DFT results

Compound & Space group & Method & Calculated band gap E$_{g}$ [eV] \\
\hline
bcc tellurium hexafluoride & - & HSE06 & 7.39 \\
Cl$_{6}$Cu$_{2}$Zr & P$\bar{3}$1m & HSE06+D3 & 2.64 \\
K2BaI4 & Pbam & HSE06 & 4.92 \\
NaGeSbO5 & C2/c & HSE06 & 4.16 \\